Simulation summary

| Crystal | Symmetry | Functional | Remark | Result |
|---|---|---|---|---|
| Pd6Si2P | P-62m | r2SCAN | - | cell volume V 127.1 Å³; number of formula units Z 1 |
| face-centered cubic Ag | - | r2SCAN | - | conventional cell volume 69.20 Å³; number of atoms in the cell 4; volume per atom 17.30 Å³ |
| tetragonal ordered Ta₂.₅Nb₀.₅Si | No. 115 | PET-MAD-S 1.6 (machine-learned potential) | - | unit cell volume 133.0 Å³; number of atoms in the cell 8 |
| tetragonal Ir₂Mo₅Ti | No. 115 | r2SCAN | - | cell volume 123.0 Å³; number of formula units Z 1; volume per atom 15.37 Å³ |
| NaI | Fm-3m | PET-OMAD-S (machine-learned potential) | - | unit-cell volume 263.2 Å³; number of formula units Z 4 |
| orthorhombic WRuO₅ | No. 38 | PBEsol | - | unit cell volume (14 atoms) 178.7 Å³ |
| NbBiO5 | P4/n | r2SCAN+rVV10 | - | cell volume (Z = 2) 188.0 Å³; volume per atom 13.43 Å³ |
| Sc2IrNi3 | R-3m | PBEsol | - | unit cell volume (hexagonal axes, 18 atoms) 251.0 Å³ |
| rhombohedral Ge₅S₂Se₂Te | No. 160 | PBEsol | doubtful: it relaxed to a cell whose proportions differ from the given one's by over 8% | conventional cell volume (hexagonal axes) 648.6 Å³; number of atoms in the cell 30 |
| cubic ZnPtSi | No. 216 | PBEsol | - | unit-cell volume (Z = 4) 194.1 Å³ |
| monoclinic CoFeSc₄Si₂Ge₂ | No. 8 | SevenNet-0 (machine-learned potential) | - | cell volume V (20 atoms) 332.9 Å³ |
| trigonal MgSrO₂ | No. 152 | r2SCAN | - | cell volume V (12 atoms) 183.6 Å³; volume per atom 15.30 Å³ |
| Mn4Sn2CN | P-3m1 | WC | - | unit-cell volume 99.76 Å³; number of formula units Z 1 |
| AlIn2GaP4 | P-42m | PBE+D3 | - | cell volume V 187.5 Å³; number of formula units Z 1 |
| hexagonal VTiTa₄N₆ | No. 174 | r2SCAN | - | unit-cell volume (12 atoms) 130.1 Å³; volume per atom 10.84 Å³ |
| trigonal TaSn₂Sc₃Ca₃O₁₄ | No. 150 | r2SCAN | - | conventional cell volume (23 atoms) 323.2 Å³ |